DFT results

Compound; Symmetry; Functional; Result
Li1 S3 Zr2; P6₃/mmc; DFT (r2SCAN); cell volume V (12 atoms) 211.9 Å³
Mo1 Nb4; P1̄; hybrid DFT (HSE06); cell volume V (5 atoms) 86.46 Å³
Ag3F8; P21/c; DFT (r2SCAN); "cell volume V 298.8 Å³; number of atoms in the cell 22; volume per atom 13.58 Å³"
O1 Pt4 S2 Se1 Te4; Cm; r2SCAN+rVV10+SOC; cell volume V (24 atoms) 496.4 Å³
Na3 O8 Ru1 Tl3; C2/m; DFT (r2SCAN); cell volume V (Z = 4) 840.6 Å³
Cl2 Gd2 Ge1; P3̄m1; r2SCAN+rVV10; "cell volume V 134.1 Å³; number of atoms in the cell 5"
NaCl-type NpP; -; hybrid DFT (HSE06); cell volume V (Z = 4) 180.6 Å³
LaAuO2; R-3m; hybrid DFT (HSE06); "cell volume V (hexagonal axes, 12 atoms) 232.0 Å³; volume per atom 19.33 Å³"